First-principles data

BeGeAsP (space group Cc) by HSE06 -> total magnetic moment per formula unit 0.00 μB
TiVSn₂S₈ (space group P-3m1) by rVV10 (remark: another spin order may be lower) -> net magnetic moment 1.01 μB per formula unit
rutile CrO₂ by PBEsol -> net moment per formula unit 2.00 μB
Cs₂CoZn₂O₄ (space group C2/c) by PBE+U -> total spin moment 0.00 μB per formula unit
LiMgPtAuSb2 (space group Pmm2) by r2SCAN+rVV10 -> magnetic moment 0.00 μB/formula unit
BaNdCo₂O₅ (space group Pmmm) by r2SCAN (remark: 4f moments left out; the magnetic order is undecided) -> net magnetisation per formula unit 0.92 μB
InSeS (space group P2₁/c) by r2SCAN+rVV10 -> net magnetisation per formula unit 0.00 μB
AuSn₂SiAs₃ (space group Cm) by r2SCAN+rVV10 -> magnetic moment 0.00 μB/formula unit
LiMg₂GaS₄ (space group I-4) by HSEsol -> total magnetic moment per formula unit 0.00 μB
W₃Ni₃C (space group Fd-3m) by r2SCAN -> magnetic moment per formula unit 0.00 μB
Na2ZnNiO4 (space group P2/c) by r2SCAN -> net magnetic moment 0.00 μB per formula unit
Cu₂CrGaO₄ (space group C2/m) by AM05+U -> total spin moment per formula unit 0.00 μB
YNi₃P₃ (space group I4/mmm) by PBEsol -> magnetic moment 0.00 μB per formula unit
Gd₃CrSb₅ (space group P6₃/mcm) by PBE+U (remark: another spin order may be lower) -> net magnetisation per formula unit 18.58 μB
CaBiO₂Cl (space group P2₁/m) by HSE06 -> net moment per formula unit 0.00 μB
NiNbF8 (space group Cmmm) by r2SCAN+U+rVV10 (remark: the magnetic order is undecided) -> net moment 0.00 μB/formula unit
TlPm₂I₂ (space group R-3m) by rev-vdW-DF2 (remark: 4f moments left out) -> net magnetic moment 0.00 μB per formula unit
galena (PbS) by r2SCANh -> total spin moment per formula unit 0.00 μB
PtP₂H₂ (space group P-3m1) by r2SCAN+rVV10 -> total spin moment per formula unit 0.00 μB
KNaSb₂S₄ (space group C2) by r2SCAN+rVV10 -> magnetic moment 0.00 μB per formula unit
EuRe₄B₄ (space group P4₂2₁2) by r2SCAN -> M_tot 6.59 μB per formula unit
Cu₂InGaTe₄ (space group I-4) by HSE06+D3 -> net moment 0.00 μB/formula unit
B2 MnPd (space group Pm-3m) by OFR2 (remark: not the ground state) -> net magnetic moment 4.43 μB/formula unit
Ge₃Se₂S (space group C2/m) by r2SCAN+rVV10 -> net magnetic moment 0.00 μB per formula unit
Cu₂PtSi (space group Pmmn) by r2SCAN -> M_tot 0.00 μB per formula unit
PdCo2Pt5Ni2 (space group P2/m) by LDA (remark: another spin order may be lower) -> total spin moment 6.76 μB/formula unit
Cs₂NaPuF₆ (space group Fm-3m) by r2SCAN -> total magnetic moment 5.0 μB per formula unit
Sr2CuCoSi2 (space group P-4m2) by HSE12s (remark: another spin order may be lower) -> magnetic moment per formula unit 1.75 μB
Ti₃W (space group Fm-3m) by r2SCAN -> total magnetic moment 2.17 μB per formula unit
YPtSi (space group P6₃/mmc) by PBE -> net magnetisation per formula unit 0.00 μB
Cs₂₄Pr₇WO₂₄ (space group Cm) by r2SCAN0 (remark: 4f moments left out; the magnetic order is undecided) -> magnetic moment 1.00 μB/formula unit
Rb₅O₂ (space group C2/c) by r2SCAN+rVV10 -> net magnetic moment 0.00 μB/formula unit